{"compound": "SmBi2O4Br", "space_group": "P4/mmm", "method": "hybrid DFT (HSE06)", "unit cell volume (Z = 1) [Å³]": 142.1}
{"compound": "Ba4O3", "space_group": "P-43m", "method": "DFT (LDA)", "unit cell volume [Å³]": 209.2, "number of formula units Z": 1}
{"compound": "C14H12BrClOS", "space_group": "P1", "method": "r2SCAN+rVV10", "unit cell volume (60 atoms) [Å³]": 666.6}
{"compound": "Mg10Ag3Ga3", "space_group": "P-62m", "method": "DFT (r2SCAN)", "unit cell volume (16 atoms) [Å³]": 317.0}
{"compound": "W2IrNi", "space_group": "Pmmm", "method": "DFT (r2SCAN)", "unit cell volume (4 atoms) [Å³]": 56.32}
{"compound": "HfTiTe4", "space_group": "Imma", "method": "DFT (r2SCAN)", "unit cell volume [Å³]": 727.2, "number of formula units Z": 4}
{"compound": "LuNbO4", "space_group": "P-4m2", "method": "DFT (PBEsol)", "unit cell volume (6 atoms) [Å³]": 66.22}
{"compound": "HgZnTe2", "space_group": "P3m1", "method": "DFT (PBE)", "unit cell volume [Å³]": 132.5, "number of formula units Z": 1}
{"compound": "MgFe6Ge6", "space_group": "P6/mmm", "method": "DFT (r2SCAN)", "unit cell volume (Z = 1) [Å³]": 179.9}
{"compound": "GaCl3", "space_group": "P-1", "method": "r2SCAN+D3(BJ)", "remark": "doubtful", "unit cell volume (Z = 2) [Å³]": 231.5}
{"compound": "GaAlO3", "space_group": "R3c", "method": "DFT (PBEsol)", "unit cell volume (hexagonal axes) [Å³]": 273.1, "number of atoms in the cell": 30}
{"compound": "Zr2Nb3CN4", "space_group": "Immm", "method": "SevenNet-0 (machine-learned potential)", "unit cell volume (Z = 2) [Å³]": 234.6}
{"compound": "MgMoO4", "space_group": "C2/c", "method": "r2SCAN+rVV10", "unit cell volume (Z = 4) [Å³]": 278.9}
{"compound": "In4As3N", "space_group": "P-43m", "method": "LAK", "unit cell volume (Z = 1) [Å³]": 207.2}
{"compound": "AgTlS2", "space_group": "P-4m2", "method": "DFT (PBEsol)", "unit cell volume (Z = 1) [Å³]": 99.58}
{"compound": "InGaAlP3", "space_group": "Imm2", "method": "DFT (PBE)", "unit cell volume (12 atoms) [Å³]": 271.1}
{"compound": "Ni2CuSn", "space_group": "F-43m", "method": "DFT (r2SCAN)", "unit cell volume [Å³]": 208.8, "number of atoms in the cell": 16, "volume per atom [Å³]": 13.05}
{"compound": "La2PtZnGe2", "space_group": "P-6m2", "method": "DFT (PBE)", "unit cell volume (Z = 1) [Å³]": 142.2, "volume per atom [Å³]": 23.69}
{"compound": "Sr2HfSnO6", "space_group": "C2/m", "method": "r2SCAN+rVV10", "unit cell volume [Å³]": 267.1, "number of atoms in the cell": 20, "volume per atom [Å³]": 13.36}
{"compound": "Cs2Cd(SeO3)2", "space_group": "R-3m", "method": "DFT (r2SCAN)", "unit cell volume (hexagonal axes) [Å³]": 619.1, "number of atoms in the cell": 33}
{"compound": "PbSc2O2", "space_group": "I4/mmm", "method": "DFT (r2SCAN)", "unit cell volume [Å³]": 174.6, "number of atoms in the cell": 10, "volume per atom [Å³]": 17.46}
{"compound": "Mn10B4GaGe", "space_group": "I422", "method": "DFT (PBEsol)", "unit cell volume [Å³]": 317.6, "number of atoms in the cell": 32}
{"compound": "TlAgAu2F8", "space_group": "I-4", "method": "DFT (r2SCAN)", "unit cell volume [Å³]": 371.5, "number of atoms in the cell": 24}
{"compound": "Mn8FeCoPt6", "space_group": "Fmmm", "method": "PET-OMat-S (machine-learned potential)", "remark": "not the ground state", "unit cell volume (Z = 4) [Å³]": 919.2}